Task: estimate the r²SCAN+rVV10 result for amorphous Zn0.53In0.34Al0.13O1.235 (remark: a learned potential made the glass; this method failed its lab check; its conductivities tend to be low).
Answer: Allen-Feldman thermal conductivity (600 K) 0.831 W/(m K)

Q: What does r²SCAN give for LaYGa (Pnma)?
A: The log moment slope with log volume is 0.86 and the hydrostatic bulk modulus is 50.5 GPa.

Task: estimate the HSE06 + spin-orbit coupling result for WMoSe4 (P-3m1, #164).
Answer: undoped conductivity over relaxation time (900 K) 0.0040 ×10¹⁸ per Ω m s

Q: What does r²SCAN give for Ag15In4Sn (P4/mmm, #123)?
A: The mean Bader charge (Ag) is -0.13 e, the mean Bader charge (In) is 0.44 e and the mean Bader charge (Sn) is 0.25 e.

Task: estimate the HSE06 result for NaLiBe2P2 (P-3m1, #164).
Answer: calculated band gap 2.26 eV

Task: estimate the r²SCAN result for Ba3Zn2(BO3)3F (Pnma).
Answer: density 4.86 g/cm³

Task: estimate the GGA-PBEsol result for ZrV3B8 (P6/mmm, #191).
Answer: volume 8.2 Å³/atom

Task: estimate the r²SCAN result for SrW6S8 (R-3, #148).
Answer: permittivity at 633 nm (ε1) 15 and permittivity at 633 nm (ε2) 1.9

Task: estimate the r²SCAN result for Cr3MnRh12 (P4/mmm) (remark: metallic, and in good metals electrons carry most of the heat).
Answer: bulk over shear modulus 1.71, longitudinal sound speed 6.12 km/s, transverse sound speed 3.51 km/s, mean sound speed 3.90 km/s, Debye temperature 486 K and minimum lattice thermal conductivity 1.3 W/(m K)

Task: estimate the r²SCAN result for a dilute Cu impurity in SrCo2Al9 (P6/mmm, #191) (remark: it replaces Co; with a chemical potential of -1.75 eV for the replaced atom).
Answer: heat of solution from its element -0.35 eV

Task: estimate the HSE06 result for Pt2AuZn3 (P4/mmm, #123) (at p = 3 GPa).
Answer: volume 14.6 Å³/atom

Task: estimate the r²SCAN result for V4SiC2P (P-6m2, #187).
Answer: resistivity from phonons at 300 K (in the basal plane) 35.14 μΩ cm, resistivity from phonons at 300 K (along c) 25.09 μΩ cm, electron-phonon coupling constant λ 0.514 and electrons' mean free path at 300 K 4.044 nm

Task: estimate the DD-RSH-CAM result for Sc2O3 (R-3c).
Answer: calculated excess of the least direct gap over the band gap by DD-RSH-CAM 0.17 eV

Q: What does r²SCAN give for Zr8C4N3 (C2/m)?
A: The calculated band gap is 0.00 eV.

Task: estimate the BEEF-vdW result for neutral Y on the Pt site (Y_Pt) in CaYPt2 (P4/mmm, #123) (32-atom cell, μi = μi(pure element)) (remark: doubtful: it includes the strain energy of another functional's geometry).
Answer: formation energy 3.44 eV

Q: What does r²SCAN give for Dy(SeO3)Cl (Pnma, #62) (calculated at 600 K)?
A: The median speed (heat carriers along the worst direction) is 1.5 km/s and the median lifetime (heat carriers along the worst direction) is 4.3 ps.

Q: What does r²SCAN give for Ga2AlCrSe6 (C2/c, #15)?
A: The electrons per atom (filled shells, Ga 4s) is 1.0, the band centre from the valence band top (filled shells, Ga 4s) is -7.66 eV, the electrons per atom (filled shells, Ga 4p) is 1.7, the electrons per atom (filled shells, Al 3p) is 1.8, the electrons per atom (filled shells, Cr 3d) is 4.7 and the band centre from the valence band top (filled shells, Cr 3d) is -2.38 eV.

Task: estimate the r²SCAN result for Sr2Pt2Sn (P-1).
Answer: lattice constant a 5.906 Å, lattice constant b 5.907 Å and lattice constant c 8.442 Å

Task: estimate the G0W0 with spin-orbit coupling result for BaTeSe2 (P-42_1m, #113).
Answer: calculated band gap 2.06 eV

Task: estimate the r²SCAN and r²SCAN+rVV10 result for BaCuAsS4 (I-4, #82).
Answer: largest Pockels coefficient 19.4 pm/V, largest n3r 305 pm/V and largest n3r over the permittivity along the field 27.9 pm/V

Task: estimate the r²SCAN+rVV10 result for K2MgHfSe4 (P2/m, #10).
Answer: electron density of states mass 1.4 m_e, effective density of conduction states at 300 K 4.1e+19 per cm³, distance to the next conduction band 1.24 eV, hole mass 0.88 m_e, hole density of states mass 2.0 m_e and effective density of valence states at 300 K 6.9e+19 per cm³

Q: What does HSE06 + spin-orbit coupling give for conduction electrons in Ba2Pt3O8 (C2/m, #12)?
A: The highest power factor over relaxation time (300 K) is 10 ×10¹⁰ W/(m K² s), the highest power factor over relaxation time (600 K) is 14 ×10¹⁰ W/(m K² s) and the highest power factor over relaxation time (900 K) is 14 ×10¹⁰ W/(m K² s).

Q: What does r²SCAN+U give for melilite Sr2CoSi2O7?
A: The rms displacement at 298 K (Sr, c) is 0.085 Å, the rms displacement at 298 K (Sr, perpendicular to c) is 0.091 Å, the rms displacement at 298 K (Co, c) is 0.089 Å, the rms displacement at 298 K (Co, perpendicular to c) is 0.077 Å, the rms displacement at 298 K (Si, c) is 0.069 Å and the rms displacement at 298 K (Si, perpendicular to c) is 0.074 Å.

Task: estimate the GGA-PBEsol result for MnCo2Fe9 (P4/mmm, #123) (remark: doubtful).
Answer: density of states within about 0.4 eV of the Fermi level 1.324 states/eV per atom, spin polarisation near the Fermi level -6.66 %, shear modulus (Hill average) 149.6 GPa, Young's modulus (Hill average) 365.6 GPa, elastic constant C11 341.2 GPa and elastic constant C12 171.6 GPa

Task: estimate the r²SCAN, with HSE06's ε∞ result for GdAlO3 perovskite (Pnma).
Answer: highest vibration at Γ, with the longitudinal shift 754 cm⁻¹ and static birefringence 0.16

Q: What does r²SCAN give for a CsCeF5(10-1) slab (P2_1/c, #14) (terminated by F (out of 3 F) over F, a half-occupied layer of F, 2 F, F, CsCeF3, Cs2Ce2F2, CsCeF3, F, 2 F and 3 F)?
A: The tensile surface stress averaged over directions is 0.3 N/m.

Q: What does r²SCAN give for Ba2PdSn2 (C2/m, #12)?
A: The mean interband ε2 from 800 to 2500 nm is 17.

Q: What does r²SCAN give for Y2MgAu3Zn4 (P-4m2, #115)?
A: The formation energy is -0.55 eV/atom.

Q: What does r²SCAN give for Ba3Sc2NbO9 (P-3m1)?
A: The elastic constant (C11) is 250 GPa, the elastic constant (C12) is 89.8 GPa, the elastic constant (C13) is 95.9 GPa, the elastic constant (C33) is 257 GPa, the elastic constant (C44) is 90.8 GPa and the elastic constant (C14) is -4.6 GPa.

Task: estimate the r²SCAN result for yttrium digermanate (P-1, #2).
Answer: calculated band gap 4.03 eV

Q: What does r²SCAN+rVV10 give for Tl3La2ScSe6 (C2/m, #12)?
A: The calculated least direct gap is 1.73 eV and the calculated band gap with spin-orbit coupling is 1.32 eV.

Q: What does EAM (force field) give for Cu2Au2Ag (C2/c, #15) (+1.5% biaxial (001) strain at constant perpendicular cell length)?
A: The energy relative to the unstrained cell is 6.369 meV/atom and the mean in-plane stress, positive in tension is 4.339 GPa.